DFT results

| crystal | space group | theory | lowest ω_opt(Γ) (< 0 if imaginary) [cm-1] |
|---|---|---|---|
| TiGeO4 | Cmmm | DFT-PBEsol | 110.7 |